Computed values

## tetragonal Rb2V2OS2 in I4/mmm, No. 139
r2SCAN+rVV10 results
highest magnetic moment on any atom: 1.98 μ_B
μ_0M_s: 0.00 T
energy advantage of parallel spin alignment over the best alternative arrangement: -317 meV per magnetic atom

## breithauptite (nickel antimonide) in P63/mmc, No. 194, under an applied pressure of 5 GPa
PET-OMat-S (machine-learned potential) results
min. optical phonon freq. at Γ (imag. as negative): 141.7 cm-1

## tetragonal K2MgCl4 in I4/mmm, No. 139
PET-MAD-S 1.6 (machine-learned potential) results
formation energy per atom: -2.24 eV per atom

## triclinic P4S5I2 in P1, No. 1
r2SCAN+rVV10 results
computed smallest direct band-gap energy E_g,dir: 1.83 eV